DFT results

r2SCAN gives Y2ZnB2 [Cmmm] a B–B nearest-neighbor distance of 1.73 Å, an Y–B nearest-neighbor distance of 2.66 Å and an Y–Zn nearest-neighbor distance of 3.09 Å.
r2SCAN predicts that GaCoGe [F$\bar{4}$3m] has a Ge 4s PDOS per atom integrated over occupied states of 1.3, a DOS-weighted average of E − E$_F$ over occupied Ge 4s states of -8.98 eV, a Ge 4p PDOS per atom integrated over occupied states of 2.7 and a DOS-weighted average of E − E$_F$ over occupied Ge 4p states of -3.95 eV.
r2SCAN gives PuGe$_2$ [I4$_1$/amd] a Pu 6d PDOS at E$_F$ (states/eV/Pu atom) of 0.40, a Pu 5f PDOS at E$_F$ (states/eV/Pu atom) of 1.08, a Ge 4s PDOS at E$_F$ (states/eV/Ge atom) of 0.025 and a Ge 4p PDOS at E$_F$ (states/eV/Ge atom) of 0.15.
r2SCAN+rVV10 gives AuCs$_3$S [Pnma] a Cs–S nearest-neighbor distance of 3.25 Å and a Cs–Au nearest-neighbor distance of 3.60 Å.
r2SCAN+rVV10 gives a (111)-oriented Ag$_2$S$_3$ surface [Fdd2] a surface formation energy of 0.3 J m-2.
PBEsol predicts that CaMgO2 [Pmmn] (+2.4% biaxial strain in the (001) plane) has a ΔE vs. the undeformed cell of 11.16 meV atom⁻¹ and an average of the two in-plane principal stresses (tension taken as positive) of 6.267 GPa.
r2SCAN gives Ta$_2$Y$_2$C$_3$ [C2/m] a ⟨V$_{Bader}$⟩(Y) of 14.7 Å³, a ⟨V$_{Bader}$⟩(Ta) of 17.0 Å³ and a ⟨V$_{Bader}$⟩(C) of 15.4 Å³.
r2SCAN+rVV10 predicts that RuSbAs [Pmn2$_1$] has a formation energy per atom of -0.4 eV/atom.
r2SCAN with HSE06 band edges gives Cl on O's site in AlV3O9 [C2/c] (site 8f at 0.17 0.04 0.85) (remark: further charges may be stable) an unpaired-spin count for q = +1 of 0.00 and an unpaired-spin count for q = 0 of 1.
HSE06 gives ZrCeSrBaO$_6$ [P$\bar{1}$] a calculated lowest direct bandgap of 4.29 eV and a calculated E$_{gap}$ with SO coupling of 4.19 eV.
r2SCAN gives ScZrOs2 [Fm-3m] a r2SCAN electron-phonon resistivity at 300 K in the lowest-resistivity direction of 4.98 μΩ-cm.
r2SCAN + SOC predicts that C$_{12}$H$_{10}$Cl$_2$N$_6$S$_2$Zn [C2/c] has a SOC-corrected r2SCAN band gap of 2.15 eV.